Calculated properties

formula; space group; method; Sommerfeld constant [mJ/(mol K²)]
Zr2VS4Se2; P3m1; PBEsol+DMFT; 20.574
HfNi4Ga; Cmmm; PBEsol+DMFT; 11.106
Al2CoSi; P6_3/mmc, #194; PBEsol+DMFT; 4.324
Cr4N; Pm-3m, #221; PBEsol+DMFT; 31.550